Compound & Space group & Case & Method & Remark & Result \\
\hline
InLaO4Sr & Pca21 & Vac_Sr defect & r2SCAN with HSE06 band edges & - & zero-phonon energy for electron capture at a centre of charge -1 3.04 eV; d_FC (electron capture, initial charge state -1) 1.33 eV; mean phonon energy ħω for electron capture at q = -1 40 meV; HR factor S, lower limit (e⁻ capture, charge state -1) 32.9; classical barrier height E_b for radiationless electron capture at defect charge -1 0.56 eV; emission peak energy for radiative electron capture in charge state -1 1.72 eV \\
cubic STO & - & Ru_Sr defect & r2SCAN with HSE06 band edges & further charges may be stable; The perfect crystal gains by a distortion that a defect or a carrier set off in the larger supercell, so it is probably unstable at 0 K, and these numbers are for the undistorted form & no-phonon line energy for hole trapping by the defect in charge state +1 1.77 eV; lattice relaxation energy for hole capture by the +1 charge state 0.81 eV; average phonon energy ⟨ħω⟩ for hole trapping at a defect of charge +1 62 meV; classical nonradiative hole-trapping barrier (defect charge +1 before capture) 0.28 eV; peak photon energy emitted if hole capture by the +1 charge state is radiative 0.96 eV; 300 K emission peak width (FWHM) for capture of a VBM hole by the +1 charge state 0.58 eV \\
CsGaSe3 & P21/c & Vac_Ga defect & r2SCAN+rVV10 with HSE06 band edges & further charges may be stable & zero-phonon energy for electron capture at a centre of charge 0 1.88 eV; d_FC (electron capture, initial charge state 0) 0.79 eV; mean phonon energy ħω for electron capture at q = 0 16 meV; HR factor S, lower limit (e⁻ capture, charge state 0) 48.4; classical barrier height E_b for radiationless electron capture at defect charge 0 0.37 eV; emission peak energy for radiative electron capture in charge state 0 1.08 eV \\
BaYAgSe3 & Cmcm & Zr on Y's site & r2SCAN+rVV10 with HSE06 band edges & further charges may be stable & no-phonon line energy for hole trapping by the defect in charge state 0 1.42 eV; lattice relaxation energy for hole capture by the 0 charge state 0.33 eV; average phonon energy ⟨ħω⟩ for hole trapping at a defect of charge 0 18 meV; lower limit of the Huang-Rhys parameter for hole capture at q = 0 18.0; classical nonradiative hole-trapping barrier (defect charge 0 before capture) 0.88 eV; peak photon energy emitted if hole capture by the 0 charge state is radiative 1.08 eV \\
CaO2 & C2/c & N on O's site & r2SCAN with HSE06 band edges & - & no-phonon line energy for hole trapping by the defect in charge state -1 2.85 eV; lattice relaxation energy for hole capture by the -1 charge state 1.17 eV; average phonon energy ⟨ħω⟩ for hole trapping at a defect of charge -1 74 meV; lower limit of the Huang-Rhys parameter for hole capture at q = -1 15.7; classical nonradiative hole-trapping barrier (defect charge -1 before capture) 0.61 eV; peak photon energy emitted if hole capture by the -1 charge state is radiative 1.69 eV \\
Ge(TeO3)2 & P21/c & interstitial Te & r2SCAN with HSE06 band edges & further charges may be stable & zero-phonon energy for electron capture at a centre of charge +1 2.72 eV; d_FC (electron capture, initial charge state +1) 0.66 eV; mean phonon energy ħω for electron capture at q = +1 43 meV; HR factor S, lower limit (e⁻ capture, charge state +1) 15.2; classical barrier height E_b for radiationless electron capture at defect charge +1 1.63 eV; emission peak energy for radiative electron capture in charge state +1 2.07 eV \\
strontium selenate & P21/c & H_i defect & r2SCAN with HSE06 band edges & - & no-phonon line energy for hole trapping by the defect in charge state 0 3.39 eV; lattice relaxation energy for hole capture by the 0 charge state 2.10 eV; average phonon energy ⟨ħω⟩ for hole trapping at a defect of charge 0 41 meV; lower limit of the Huang-Rhys parameter for hole capture at q = 0 51.1; classical nonradiative hole-trapping barrier (defect charge 0 before capture) 0.20 eV; peak photon energy emitted if hole capture by the 0 charge state is radiative 1.30 eV \\
strontium hexafluorozirconate & Cmme & Zr_i defect & r2SCAN with HSE06 band edges & further charges may be stable & no-phonon line energy for hole trapping by the defect in charge state +3 4.37 eV; lattice relaxation energy for hole capture by the +3 charge state 1.70 eV; average phonon energy ⟨ħω⟩ for hole trapping at a defect of charge +3 51 meV; lower limit of the Huang-Rhys parameter for hole capture at q = +3 33.2; classical nonradiative hole-trapping barrier (defect charge +3 before capture) 1.05 eV; peak photon energy emitted if hole capture by the +3 charge state is radiative 2.67 eV \\
CaAlO(BO3) & Ccc2 & O vacancy, site 8d at 0.15 0.37 0.73 & r2SCAN with HSE06 band edges & further charges may be stable; From another starting structure this defect rearranged the whole cell, so a lower form exists, its energies are upper limits, and its levels may be wrong & no-phonon line energy for hole trapping by the defect in charge state 0 3.36 eV; lattice relaxation energy for hole capture by the 0 charge state 2.03 eV; average phonon energy ⟨ħω⟩ for hole trapping at a defect of charge 0 75 meV; classical nonradiative hole-trapping barrier (defect charge 0 before capture) 0.22 eV; peak photon energy emitted if hole capture by the 0 charge state is radiative 1.33 eV; 300 K emission peak width (FWHM) for capture of a VBM hole by the 0 charge state 0.97 eV \\
BiFS2Sr & P4/nmm & Vac_Bi defect & r2SCAN+rVV10 with HSE06 band edges & By its imaginary polar vibration the perfect crystal would distort at 0 K, and these numbers are for the undistorted form & zero-phonon energy for electron capture at a centre of charge +3 0.83 eV; d_FC (electron capture, initial charge state +3) 1.06 eV \\
chalcopyrite InAlAs2 & I-42d & As on In's site & r2SCAN+rVV10 with HSE06 band edges & - & zero-phonon energy for electron capture at a centre of charge +1 0.92 eV; d_FC (electron capture, initial charge state +1) 0.18 eV; mean phonon energy ħω for electron capture at q = +1 29 meV; HR factor S, lower limit (e⁻ capture, charge state +1) 6.4; classical barrier height E_b for radiationless electron capture at defect charge +1 0.73 eV; emission peak energy for radiative electron capture in charge state +1 0.73 eV \\
P4Pr3Rb3S16 & P-1 & H_i defect & r2SCAN+rVV10 with HSE06 band edges & - & no-phonon line energy for hole trapping by the defect in charge state -1 1.75 eV; lattice relaxation energy for hole capture by the -1 charge state 1.34 eV \\
zinc selenite & Pnma & Co_Zn defect & r2SCAN with HSE06 band edges & - & no-phonon line energy for hole trapping by the defect in charge state -1 3.80 eV; lattice relaxation energy for hole capture by the -1 charge state 0.66 eV; average phonon energy ⟨ħω⟩ for hole trapping at a defect of charge -1 59 meV; lower limit of the Huang-Rhys parameter for hole capture at q = -1 11.2; classical nonradiative hole-trapping barrier (defect charge -1 before capture) 3.74 eV; peak photon energy emitted if hole capture by the -1 charge state is radiative 3.14 eV \\
SrMgF4 & Cmc21 & F vacancy, site 4a at 0 0.47 0.39 & r2SCAN with HSE06 band edges & - & no-phonon line energy for hole trapping by the defect in charge state 0 7.68 eV; lattice relaxation energy for hole capture by the 0 charge state 2.48 eV; average phonon energy ⟨ħω⟩ for hole trapping at a defect of charge 0 39 meV; lower limit of the Huang-Rhys parameter for hole capture at q = 0 63.9; classical nonradiative hole-trapping barrier (defect charge 0 before capture) 2.71 eV; peak photon energy emitted if hole capture by the 0 charge state is radiative 5.19 eV \\
Al2O5Si & Pnnm & Mg_Al defect, at (0, 0, 0.24) on a 4e lattice site & r2SCAN with HSE06 band edges & further charges may be stable & zero-phonon energy for electron capture at a centre of charge 0 4.57 eV; d_FC (electron capture, initial charge state 0) 1.47 eV; mean phonon energy ħω for electron capture at q = 0 81 meV; HR factor S, lower limit (e⁻ capture, charge state 0) 18.2; classical barrier height E_b for radiationless electron capture at defect charge 0 1.63 eV; emission peak energy for radiative electron capture in charge state 0 3.10 eV \\
Ca4P6O19 & P-1 & S on O's site, site 2i at 0.18 0.97 0.44 & r2SCAN with HSE06 band edges & - & zero-phonon energy for electron capture at a centre of charge +1 6.03 eV; d_FC (electron capture, initial charge state +1) 1.22 eV; mean phonon energy ħω for electron capture at q = +1 70 meV; HR factor S, lower limit (e⁻ capture, charge state +1) 17.5; classical barrier height E_b for radiationless electron capture at defect charge +1 4.76 eV; emission peak energy for radiative electron capture in charge state +1 4.81 eV \\
gamma-BiBO & P21/c & H_i defect & r2SCAN with HSE06 band edges & - & no-phonon line energy for hole trapping by the defect in charge state -1 3.55 eV; lattice relaxation energy for hole capture by the -1 charge state 2.15 eV; average phonon energy ⟨ħω⟩ for hole trapping at a defect of charge -1 63 meV; lower limit of the Huang-Rhys parameter for hole capture at q = -1 34.0; classical nonradiative hole-trapping barrier (defect charge -1 before capture) 0.23 eV; peak photon energy emitted if hole capture by the -1 charge state is radiative 1.40 eV \\
silicon carbide & P63mc & B_C defect, Wyckoff position 2a (0, 0, 0.17) & r2SCAN with HSE06 band edges & - & zero-phonon energy for electron capture at a centre of charge 0 1.85 eV; d_FC (electron capture, initial charge state 0) 0.35 eV; mean phonon energy ħω for electron capture at q = 0 100 meV; HR factor S, lower limit (e⁻ capture, charge state 0) 3.5; classical barrier height E_b for radiationless electron capture at defect charge 0 1.62 eV; emission peak energy for radiative electron capture in charge state 0 1.50 eV \\
DySe2Tl & R-3m & Tl_i defect & r2SCAN+rVV10 with HSE06 band edges & - & no-phonon line energy for hole trapping by the defect in charge state 0 0.97 eV; lattice relaxation energy for hole capture by the 0 charge state 0.38 eV; average phonon energy ⟨ħω⟩ for hole trapping at a defect of charge 0 9 meV; classical nonradiative hole-trapping barrier (defect charge 0 before capture) 0.22 eV; peak photon energy emitted if hole capture by the 0 charge state is radiative 0.58 eV; 300 K emission peak width (FWHM) for capture of a VBM hole by the 0 charge state 0.33 eV \\
CuErS2 & Pnma & Zr_Er defect & r2SCAN with HSE06 band edges & further charges may be stable & no-phonon line energy for hole trapping by the defect in charge state 0 1.81 eV; lattice relaxation energy for hole capture by the 0 charge state 0.26 eV; average phonon energy ⟨ħω⟩ for hole trapping at a defect of charge 0 32 meV; lower limit of the Huang-Rhys parameter for hole capture at q = 0 8.0; classical nonradiative hole-trapping barrier (defect charge 0 before capture) 2.31 eV; peak photon energy emitted if hole capture by the 0 charge state is radiative 1.55 eV \\
AgGeInTe4 & I-4 & Vac_In defect & r2SCAN+rVV10 with HSE06 band edges & further charges may be stable & no-phonon line energy for hole trapping by the defect in charge state -2 0.94 eV; lattice relaxation energy for hole capture by the -2 charge state 0.39 eV; average phonon energy ⟨ħω⟩ for hole trapping at a defect of charge -2 6 meV; lower limit of the Huang-Rhys parameter for hole capture at q = -2 67.4; classical nonradiative hole-trapping barrier (defect charge -2 before capture) 0.19 eV; peak photon energy emitted if hole capture by the -2 charge state is radiative 0.55 eV \\
Tm4O4(BO3)Cl & P21/c & N on O's site, site 4e at 0.27 0.11 0.96 & r2SCAN with HSE06 band edges & - & zero-phonon energy for electron capture at a centre of charge 0 4.11 eV; d_FC (electron capture, initial charge state 0) 1.16 eV; mean phonon energy ħω for electron capture at q = 0 73 meV; HR factor S, lower limit (e⁻ capture, charge state 0) 15.9; emission peak energy for radiative electron capture in charge state 0 2.94 eV \\
magnesium germanium nitride & Cm & Li_Mg defect, Wyckoff position 2a (0.25, 0, 0.75) & r2SCAN with HSE06 band edges & further charges may be stable & zero-phonon energy for electron capture at a centre of charge 0 1.94 eV; d_FC (electron capture, initial charge state 0) 0.58 eV; mean phonon energy ħω for electron capture at q = 0 64 meV; HR factor S, lower limit (e⁻ capture, charge state 0) 9.1; classical barrier height E_b for radiationless electron capture at defect charge 0 0.79 eV; emission peak energy for radiative electron capture in charge state 0 1.36 eV \\
hexagonal lanthana & P-3m1 & Pt_La defect & r2SCAN with HSE06 band edges & further charges may be stable & zero-phonon energy for electron capture at a centre of charge +1 3.39 eV; d_FC (electron capture, initial charge state +1) 2.60 eV; mean phonon energy ħω for electron capture at q = +1 33 meV; classical barrier height E_b for radiationless electron capture at defect charge +1 0.06 eV \\
ordered Mg0.75Cd0.25Te & P-43m & Vac_Cd defect & r2SCAN+rVV10 with HSE06 band edges & - & zero-phonon energy for electron capture at a centre of charge -1 1.33 eV; d_FC (electron capture, initial charge state -1) 0.29 eV; mean phonon energy ħω for electron capture at q = -1 26 meV; HR factor S, lower limit (e⁻ capture, charge state -1) 11.5; classical barrier height E_b for radiationless electron capture at defect charge -1 0.91 eV; emission peak energy for radiative electron capture in charge state -1 1.04 eV \\
magnesium thioaluminate & Pnma & S_i defect & r2SCAN with HSE06 band edges & - & no-phonon line energy for hole trapping by the defect in charge state -2 2.66 eV; lattice relaxation energy for hole capture by the -2 charge state 0.85 eV; average phonon energy ⟨ħω⟩ for hole trapping at a defect of charge -2 36 meV; lower limit of the Huang-Rhys parameter for hole capture at q = -2 23.3; classical nonradiative hole-trapping barrier (defect charge -2 before capture) 0.97 eV; peak photon energy emitted if hole capture by the -2 charge state is radiative 1.81 eV \\
O8SnSrV2 & C2/c & Sn_Sr defect & r2SCAN with HSE06 band edges & further charges may be stable & zero-phonon energy for electron capture at a centre of charge +1 2.77 eV; d_FC (electron capture, initial charge state +1) 1.26 eV; mean phonon energy ħω for electron capture at q = +1 45 meV; classical barrier height E_b for radiationless electron capture at defect charge +1 0.45 eV; emission peak energy for radiative electron capture in charge state +1 1.51 eV; free-to-bound emission linewidth at room temperature (electron capture in charge state +1) 0.67 eV \\
B2Ca2O7Si & P-421m & Be_B defect & r2SCAN with HSE06 band edges & further charges may be stable & zero-phonon energy for electron capture at a centre of charge 0 6.20 eV; d_FC (electron capture, initial charge state 0) 1.27 eV; mean phonon energy ħω for electron capture at q = 0 73 meV; HR factor S, lower limit (e⁻ capture, charge state 0) 17.3; classical barrier height E_b for radiationless electron capture at defect charge 0 4.80 eV; emission peak energy for radiative electron capture in charge state 0 4.93 eV \\
CdMg2S2Se & Cmc21 & N_Se defect & r2SCAN+rVV10 with HSE06 band edges & - & zero-phonon energy for electron capture at a centre of charge 0 2.45 eV; d_FC (electron capture, initial charge state 0) 0.70 eV; mean phonon energy ħω for electron capture at q = 0 33 meV; HR factor S, lower limit (e⁻ capture, charge state 0) 21.0; classical barrier height E_b for radiationless electron capture at defect charge 0 1.10 eV; emission peak energy for radiative electron capture in charge state 0 1.75 eV \\
RbBiCr4O14 & P21/c & Bi vacancy & r2SCAN with HSE06 band edges & - & zero-phonon energy for electron capture at a centre of charge +1 1.83 eV; d_FC (electron capture, initial charge state +1) 1.02 eV; emission peak energy for radiative electron capture in charge state +1 0.81 eV; free-to-bound emission linewidth at room temperature (electron capture in charge state +1) 0.60 eV \\
Ti2Ir2BiAs & Pm & Bi vacancy, site 1a at 0.49 0 0.01 & r2SCAN with HSE06 band edges & - & zero-phonon energy for electron capture at a centre of charge 0 0.64 eV; d_FC (electron capture, initial charge state 0) 0.11 eV; mean phonon energy ħω for electron capture at q = 0 23 meV; HR factor S, lower limit (e⁻ capture, charge state 0) 4.8; classical barrier height E_b for radiationless electron capture at defect charge 0 0.62 eV; emission peak energy for radiative electron capture in charge state 0 0.52 eV \\
scandium tantalate & Pnc2 & Ta_Sc defect & r2SCAN with HSE06 band edges & further charges may be stable & no-phonon line energy for hole trapping by the defect in charge state +1 4.31 eV; lattice relaxation energy for hole capture by the +1 charge state 0.82 eV; average phonon energy ⟨ħω⟩ for hole trapping at a defect of charge +1 84 meV; lower limit of the Huang-Rhys parameter for hole capture at q = +1 9.7; classical nonradiative hole-trapping barrier (defect charge +1 before capture) 3.75 eV; peak photon energy emitted if hole capture by the +1 charge state is radiative 3.50 eV \\